Calculated properties

r2SCAN meta-GGA gives NbWC2 (space group Pmm2) (1 + 1 superlattice) an average nearest-neighbor distance around Nb (CN = 6) of 2.264 Å.